Calculated properties

- HfSiO4 (#141), H_i–Si_Hf pair: HSE06 hybrid DFT (remark: some electrons of Si_Hf–H_i(-3) may be the host's own) association energy ((Si_Hf–H_i) (q = -3) formed from Si_Hf (q = -2) + H_i (q = -1), positive if bound) -0.16 eV
- ZrAu4 (#87), biaxial ε_∥ = -1%, (001) plane: DFT-LDA mean density of states in a window of roughly ±0.2 eV centred on E_F 0.393 states/eV per atom
- CaPtZn (#189): r2SCAN meta-GGA Bader volume averaged over Ca sites 13.0 Å3, Bader volume averaged over Pt sites 29.2 Å3, Bader volume averaged over Zn sites 16.5 Å3
- FeAl3Si2 (I4cm): r2SCAN meta-GGA ħω_p 1.90 eV, rms band velocity at the Fermi level 3.40 ×10⁵ m/s, ρ_0λ product 49.9 ×10⁻¹⁶ Ω m², minimum plasma frequency 1.49 eV, maximum plasma frequency 2.54 eV, best-axis ρλ 28.4 ×10⁻¹⁶ Ω m²
- Co2AgZn9 (#123): r2SCAN meta-GGA total magnetic moment per atom 0.00 Bohr magnetons per atom
- Sr4BiPt4O11 (#2): r2SCAN meta-GGA ΔE to next VB (same spin) 0.03 eV
- Cu2CdO4 (I41/a): r2SCANh total magnetic moment per atom 0.00 Bohr magnetons per atom
- Na2LiP (#194): r2SCAN meta-GGA cell volume per atom 20.0 Å³/atom
- K4CdAs2 (#166): r2SCAN+rVV10 shifted to the HSE06 gap calculated absorption threshold measured from the band-gap energy 0.63 eV, photon energy at which the direct absorption coefficient reaches 10 μm⁻¹ 2.50 eV, direct optical absorption coefficient α at λ = 589 nm 3.2 per μm, photovoltaic efficiency limit of a 0.5 μm film from direct optical transitions 17.0 %
- Sr11LuO24 (#38): r2SCAN meta-GGA calculated largest energy gap near the Fermi level 1.563 eV, calculated ε(lowest unoccupied) − ε(highest occupied) 1.496 eV
- HfRh6As4 (#187): r2SCAN meta-GGA real dielectric function ε_1(633 nm) 12, imaginary dielectric function ε_2(633 nm) 20
- La7Ni3 (P63mc): r2SCAN meta-GGA ρλ product along the least favorable axis 36.8 ×10⁻¹⁶ Ω m²